CaSc2Cu4Si4 (Immm) | r2SCAN | K0 112 GPa
monoclinic AsB₃O₆ (C2, monoclinic) | PBEsol | K0 54 GPa